Computed values

r2SCAN+U run on tetragonal FeIn2O4 (I41/amd, #141) finished: main component Vzz of the EFG tensor at Fe = 20.1 ×10²¹ V/m², η of the EFG at Fe = 0.00, main component Vzz of the EFG tensor at In = -2.27 ×10²¹ V/m², η of the EFG at In = 0.83, magnitude of CQ(In) = 42.4 MHz, highest pure quadrupole resonance frequency of indium = 6.65 MHz
DFT-r2SCAN run on tetragonal Zr5TaFe4 (P4/mmm, #123) finished: main component Vzz of the EFG tensor at Ta = 8.97 ×10²¹ V/m², η of the EFG at Ta = 0.00, magnitude of CQ(Ta) = 688 MHz, highest pure quadrupole resonance frequency of tantalum = 147 MHz
r2SCAN+rVV10 run on monoclinic KGeBrF2 (P21/m, #11) finished: main component Vzz of the EFG tensor at F = 10.5 ×10²¹ V/m², η of the EFG at F = 0.02
DFT-r2SCAN run on trigonal MgRuIrO6 (P-31c, #163) finished: main component Vzz of the EFG tensor at Mg = 0.03 ×10²¹ V/m², main component Vzz of the EFG tensor at Ru = 4.88 ×10²¹ V/m², η of the EFG at Ru = 0.00, magnitude of CQ(Ru) = 54.2 MHz, highest pure quadrupole resonance frequency of ruthenium = 16.3 MHz, main component Vzz of the EFG tensor at O = 8.48 ×10²¹ V/m²
DFT-r2SCAN run on TaMnRu2 (P4/mmm) finished: main component Vzz of the EFG tensor at Ta = -3.78 ×10²¹ V/m², η of the EFG at Ta = 0.00, magnitude of CQ(Ta) = 290 MHz, highest pure quadrupole resonance frequency of tantalum = 62.1 MHz, main component Vzz of the EFG tensor at Mn = -0.18 ×10²¹ V/m², η of the EFG at Mn = 0.00
DFT-r2SCAN run on tetragonal HfPd5P (P4/mmm, #123) finished: main component Vzz of the EFG tensor at Hf = -0.43 ×10²¹ V/m², η of the EFG at Hf = 0.00, magnitude of CQ(Hf) = 34.9 MHz, highest pure quadrupole resonance frequency of hafnium = 7.47 MHz, main component Vzz of the EFG tensor at P = 3.27 ×10²¹ V/m², η of the EFG at P = 0.00
DFT-r2SCAN run on tetragonal YNiAs2 (P4/nmm, #129) finished: main component Vzz of the EFG tensor at Y = -1.88 ×10²¹ V/m², η of the EFG at Y = 0.00, main component Vzz of the EFG tensor at Ni = 2.55 ×10²¹ V/m², η of the EFG at Ni = 0.00, magnitude of CQ(Ni) = 9.99 MHz, highest pure quadrupole resonance frequency of nickel = 4.99 MHz
DFT-r2SCAN run on monoclinic BaW2O4(PO4)2 (P21/c, #14) finished: main component Vzz of the EFG tensor at Ba = 9.94 ×10²¹ V/m², η of the EFG at Ba = 0.61, magnitude of CQ(Ba) = 56.7 MHz, highest pure quadrupole resonance frequency of barium = 30.1 MHz, main component Vzz of the EFG tensor at W = -22.9 ×10²¹ V/m², η of the EFG at W = 0.56
DFT-r2SCAN run on Li2ZrGeSe4 (P2/m) finished: main component Vzz of the EFG tensor at Zr = -5.53 ×10²¹ V/m², η of the EFG at Zr = 0.02, magnitude of CQ(Zr) = 23.5 MHz, highest pure quadrupole resonance frequency of zirconium = 7.06 MHz, main component Vzz of the EFG tensor at Ge = 1.79 ×10²¹ V/m², η of the EFG at Ge = 0.01
r2SCAN+U run on monoclinic CuMn4O8 (C2/m, #12) finished: main component Vzz of the EFG tensor at Cu = -14.5 ×10²¹ V/m², η of the EFG at Cu = 0.07, magnitude of CQ(Cu) = 77.1 MHz, highest pure quadrupole resonance frequency of copper = 38.6 MHz
DFT-r2SCAN run on monoclinic NaTa2Si2O8(PO4) (Cc, #9) finished: main component Vzz of the EFG tensor at Na = -1.00 ×10²¹ V/m², η of the EFG at Na = 0.20, magnitude of CQ(Na) = 2.51 MHz, highest pure quadrupole resonance frequency of sodium = 1.27 MHz, main component Vzz of the EFG tensor at P = -1.02 ×10²¹ V/m², η of the EFG at P = 0.63
DFT-r2SCAN run on orthorhombic CeRu2CP (Cmcm, #63) finished: main component Vzz of the EFG tensor at P = -0.08 ×10²¹ V/m², η of the EFG at P = 0.23